Computed values

We ran r2SCAN+rVV10 on K3In4Br8 (C2/m) and found that its mean atoms-in-molecules (AIM) charge on K is 0.84 e, its mean atoms-in-molecules (AIM) charge on In is 0.82 e and its mean atoms-in-molecules (AIM) charge on Br is -0.73 e.
We ran r²SCAN on tetragonal Sr2MgPt4Sn3 (P-4m2) and found that its mean atoms-in-molecules (AIM) charge on Sr is 1.45 e, its mean atoms-in-molecules (AIM) charge on Mg is 1.54 e, its mean atoms-in-molecules (AIM) charge on Pt is -1.45 e and its mean atoms-in-molecules (AIM) charge on Sn is 0.46 e.